With r2SCAN, we obtain for CPTa3 (#63) (on the lattice of V3CP) a density of states within about 0.2 eV of the Fermi level of 0.372 states/eV per atom. Calculations on Ge5N8Si (#216) (-1.5% biaxial strain in the (111) plane) with PET-OMat-S (machine-learned potential) yield a volume of 9.7 Å³/atom. Calculations on Fm-3m Ag(111) on I-43m Pd16S7(110) with r2SCAN+rVV10 yield a work of separation of 2.26 J/m² and a shortest distance across of 2.59 Å. Calculations on 1L-MoS2/1L-MgPSe3 with r2SCAN+rVV10 with HSE06 band edges (remark: this method failed a lab check: barrier for holes) yield a hole barrier from the lower sheet into the upper of -0.366 eV.